Calculations on a tetragonal Bi2O2Se (101)/hexagonal CuScO2 (10-10) junction with r2SCAN+rVV10 with HSE06 band edges yield an Ev(film) - Ev(substrate) of 0.57 eV.
Calculations on a neutral Vac_{Sb} center (next to 1 Se and 5 Te) in a sheet of Sb6SeTe8 (30-atom cell) with HSE yield a theoretical max. energy gap near EF of 0.496 eV and a theoretical E_gap (HOMO-LUMO) of 0.000 eV.
Calculations on Co on Sn's site in Ag2BeSnS4 (I-4) (in the growth that favours it most) with r2SCAN with HSE06 band edges yield a formation energy (charge +2, Fermi level at VBM) of 1.49 eV, a formation energy (charge +1, Fermi level at VBM) of 1.03 eV, a formation energy (charge 0, Fermi level at VBM) of 1.41 eV, a formation energy (charge -1, Fermi level at VBM) of 2.21 eV, a formation energy (charge -2, Fermi level at VBM) of 3.80 eV and a formation energy (charge -3, Fermi level at VBM) of 6.50 eV.
With r2SCAN with spin–orbit coupling, we obtain for O10P2Ra2U (C2/m) a spin-orbit-induced spin splitting in the valence band of 0.00 meV, a spin-splitting parameter α of the valence band of 0.00 eV Å, a CB spin splitting of 0.00 meV and a conduction-band spin-splitting coefficient α of 0.00 eV Å.
With r²SCAN, we obtain for BaSrBiZnO6 (F-43m) an rms electron velocity at the Fermi level of 2.49 10⁵ m/s, an ωp (E ∥ a) of 2.56 eV, a b-axis plasma energy ħω_p of 2.56 eV and a plasma frequency along the c axis of 2.56 eV.
Calculations on the tetragonal BaAu2O4 (112)/cubic BaS (100) interface with r2SCAN+rVV10 yield a shortest film–substrate distance of 1.65 angstrom and an interfacial dipole of 1.81 eV.
Calculations on Mn4MoTa (F-43m) with r²SCAN (remark: With all its spins parallel, the crystal lies 110 meV per spin above this order in r2SCAN, which is far less than in the model. So its spins don't follow the model, and none of these values can be relied on) yield a ΘCW of -2230 K.
Calculations on BaO8SrZr3 (Cm) with r²SCAN yield an average volume per atom of 16.0 Å³/atom.
With r2SCAN+U, we obtain for CuMg30O32Zn (P4/mmm) a magnetic moment on the copper atom of 0.71 Bohr magnetons.
With HSE, we obtain for BaCaSb2Sn (Cmc21) a theoretical direct band gap of 0.955 eV.
With r²SCAN, we obtain for Si (silicon) (C2/m) (at 600 K) a cutoff frequency for 50% of the phonon heat transport in 100 nm grains of 133 1/cm and a cutoff frequency for 90% of the phonon heat transport in 100 nm grains of 271 1/cm.
Calculations on Be3Hg3SeTe5 (P3m1) with HSE yield a theoretical E_gap of 0.40 eV.
With r2SCAN+rVV10, we obtain for SnIr2TeSe2 (P21) a formation enthalpy of -0.26 eV per atom.
Calculations on the orthorhombic MoO3 (100)/orthorhombic BaB2Se6 (001) interface with r2SCAN+rVV10 yield an ideal work of separation (W_sep) of 0.185 J/m2, a shortest film–substrate distance of 2.85 angstrom and an interfacial dipole of 0.847 eV.
With r²SCAN, we obtain for CaSnZn (Pnma) a C_abs/V of a small sphere in water (400–700 nm) of 10 μm²/μm³ and a C_abs/V of a small sphere in water (700–1350 nm) of 2.9 μm²/μm³.
Calculations on FeGa3Sc4 (P4/mmm) with r²SCAN yield a density of 5.10 g/cm^3.
Calculations on GePa (Fm-3m) with GGA-PBEsol yield a formation enthalpy of -0.40 eV per atom.
Calculations on C14H16F2N2O3 (P-1) with r2SCAN+rVV10 yield a mean C Bader volume of 8.5 Å3, a mean H Bader volume of 6.1 Å3, a mean O Bader volume of 16.4 Å3, a mean N Bader volume of 11.1 Å3 and a mean F Bader volume of 16.2 Å3.
Calculations on NiSb2Y6 (P-62m) with r2SCAN+rVV10 yield a PDOS(EF) of yttrium 4d orbitals per eV per atom of Y of 0.68, a PDOS(EF) of nickel 3d orbitals per eV per atom of Ni of 0.24, a PDOS(EF) of antimony 5s orbitals per eV per atom of Sb of 0.010 and a PDOS(EF) of antimony 5p orbitals per eV per atom of Sb of 0.083.
Calculations on BaC8N8Pt2Rb2 (P4/mmm) with r²SCAN yield a frequency of the highest phonon mode of 2230 1/cm, an average phonon frequency ⟨ω⟩ of 496 1/cm, an equivalent Debye temperature for the first phonon frequency moment of 952 K, a width of the largest phonon bandgap of 1649 1/cm, a ZPE of 92.3 meV/atom and a mass-specific isochoric heat capacity at 298 K of 0.430 J/(g K).
Calculations on L12 CrPd3 (+0.8% biaxial strain in the (001) plane) with r2SCAN+rVV10 yield an average volume per atom of 14.6 Å³/atom.
Calculations on Ag5Pt (Cmmm) with r²SCAN yield a DOS at the Fermi level of 0.24 per eV per atom.
With r2SCAN+U, we obtain for Fe2CrO4 (P41) a main component Vzz of the EFG tensor at Cr of 0.72 ×10²¹ V/m², a η of the EFG at Cr of 0.80, a Cr quadrupolar coupling constant CQ (absolute value) of 2.61 MHz and a highest-frequency Cr NQR line of 1.44 MHz.
With r2SCAN+rVV10, we obtain for I6Pb2RbTl (R3) a shortest Pb–I bond length of 3.18 angstrom, a shortest Tl–I bond length of 3.52 angstrom and a shortest Rb–I bond length of 3.59 angstrom.
With HSE, we obtain for KS4SiTm (P21) (remark: 4f levels left out) a theoretical E_gap of 3.96 eV.
With r²SCAN, we obtain for Mg5Pt3 (C2/m) an average volume per atom of 17.6 Å³/atom.
With an estimate of Ce³⁺'s light (r2SCAN+U ΔSCF and a learned potential's force constants), we obtain for B6BaF2O24Si3Y6 (P3m1) a predicted full width at half maximum of each of the two Ce³⁺ emission sub-bands at room temperature of 215 meV.
Calculations on hcp yttrium trihydride (10-10) (P63cm) (terminated by H over YH, H and YH3) with r²SCAN yield a surface energy of 1.14 J/m2.
With r²SCAN, we obtain for Zn4Te3S (Pmn21) a density of 5.38 g/cm^3, an E_hull (compound itself excluded from the hull) of 30 meV/atom and a cohesive energy of 2.60 eV per atom.
Calculations on Pt4Zn2Zr3 (C2/m) with r²SCAN yield a mean net atomic charge of Zr from Bader analysis of 1.81 e, a mean net atomic charge of Pt from Bader analysis of -1.42 e and a mean net atomic charge of Zn from Bader analysis of 0.13 e.
Calculations on ORhSc3 (I4/mcm) with r²SCAN yield a 450 nm reflectance of 48 %, a 550 nm reflectance of 40 %, a 633 nm reflectance of 37 % and a 650 nm reflectance of 38 %.
With HSE06 with spin–orbit coupling, we obtain for MgSe0.0625Te0.9375/InSb, coherently strained to (110)-oriented InSb an Ev(first layer) - Ev(second layer) of -1.504 eV, a theoretical Eg(first layer) of 2.753 eV and a theoretical Eg(second layer) of 0.077 eV.